SrIF (P4/nmm) was studied in an optimally tuned hybrid with spin-orbit coupling, where its calculated energy band gap equals 6.4 eV.